DFT results

At the r2SCAN level, CaF2 in Fm-3m shows a unit cell volume of 160.9 Å³ and a number of atoms in the cell of 12.

At the r2SCAN level, orthorhombic GeMn₂P in #51 shows a unit cell volume of 123.2 Å³ and a number of formula units Z of 2.

According to SevenNet-0 (machine-learned potential), Ba4O3F in Pm-3m has a unit cell volume of 182.4 Å³, a number of atoms in the cell of 8 and a volume per atom of 22.80 Å³.

According to PBE, cubic Li-Sn compound Li₇Sn in #229 has a unit cell volume of 299.2 Å³ and a number of atoms in the cell of 16.

At the r2SCAN level, tetragonal barium manganese nickel phosphide (BaMnNiP₂) in #119 shows a unit cell volume (Z = 2) of 180.7 Å³.

According to MACE-MPA-0 (machine-learned potential), trigonal Ba₃NbS₉SrTa in #156 has a unit cell volume (Z = 1) of 416.3 Å³.

According to r2SCAN, Rb2NaTlI4 in P2/m has a unit cell volume (8 atoms) of 357.5 Å³ and a volume per atom of 44.69 Å³.

At the PBEsol level, Pt2Cu3Ga2 in R3m shows a unit cell volume (hexagonal axes, Z = 3) of 286.3 Å³.

According to rev-vdW-DF2, gallium antimonide (GaSb) has a unit cell volume of 241.2 Å³ and a number of formula units Z of 4.

At the r2SCAN level, tetragonal Sc-Ti-Cu-Al compound ScTiCu₄Al₂ in #123 shows a unit cell volume (8 atoms) of 111.6 Å³.

At the HSE06 level, tetragonal NNbO₂Sr in #99 shows a unit cell volume of 70.02 Å³ and a number of atoms in the cell of 5.

At the PET-OMat-S (machine-learned potential) level, B1 CTa shows a unit cell volume (8 atoms) of 89.77 Å³.